Calculated properties

formula, space group, method, result
Na4Mn2O5, "Fddd, orthorhombic", r²SCAN, magnetic moment 0.00 μB/formula unit
ZnFeAl2Te6, "P2, monoclinic", r2SCAN+rVV10, net magnetic moment 0.1 μB/formula unit
TlAlMo2O8 (thallium aluminum molybdate), "P-3m1, trigonal", r²SCAN, magnetic moment per formula unit 0.00 μB
FeI3 (iron triiodide), "P-31m, trigonal", r2SCAN+rVV10, magnetic moment per formula unit 0.00 μB
AgAu4I3Br2, "C222_1, orthorhombic", HSEsol, total magnetic moment 0.00 μB per formula unit
Be4ThN4, "I4/m, tetragonal", r²SCAN, magnetic moment per formula unit 0.00 μB
La2ZnO4, "Cmce, orthorhombic", r²SCAN, magnetic moment per formula unit 0.00 μB
FeZn6, "Fm-3m, cubic", r²SCAN, net magnetic moment per formula unit 0.00 μB